Calculated properties

Compound; Symmetry; System; Functional; Remark; Highest zone-center phonon [cm-1]
Ba2MgInZn2Ga4; C222; -1.5% (001) biaxial strain; CHGNet 0.3.0 (machine-learned potential); without LO-TO splitting; 172
Sn4SiGe3; Cm; +1% uniaxial strain along [001]; r2SCAN; without LO-TO splitting; 356
InP2O4Br; P4/mmm; -; MACE-MPA-0 (machine-learned potential); without LO-TO splitting; 484
Ti2N; P-3m1; +1.2% shear strain between [11-20] and [1-100]; GFN1-xTB (tight binding); without LO-TO splitting; 365
LaZnAs2; P4/nmm; -; PBEsol; without LO-TO splitting; 202
Y3RhIn2Al3; P-62m; -; PET-MAD-S 1.6 (machine-learned potential); without LO-TO splitting; 334
Ca5P3F; P63/mcm; -; r2SCAN; "has imaginary modes; without LO-TO splitting"; 309
C3H5LiO2; P2_1/c; -; r2SCAN+rVV10; without LO-TO splitting; 3113
SrTl2MoWO8; R3m; -; PET-OMAD-S (machine-learned potential); without LO-TO splitting; 933
CaAlSi; I41md; -; SevenNet-0 (machine-learned potential); without LO-TO splitting; 318
Al4N3P; Cm; +2.25% shear deformation between [010] and [100]; r2SCAN; without LO-TO splitting; 661
Sc3Ni2Zn; P4/mmm; +1.2% (100) biaxial strain; HSE06; without LO-TO splitting; 262
ZrMn2O6; P-31m; pressure: 2.5 GPa; PBEsol; "not the ground state; without LO-TO splitting"; 765
MnAl2Si; P6_3/mmc; -; r2SCAN; without LO-TO splitting; 414
Bi3Al5S12; Ia-3d; -; r2SCAN; without LO-TO splitting; 504
Ba4PtTi2O10; Cmce; -; r2SCAN; without LO-TO splitting; 804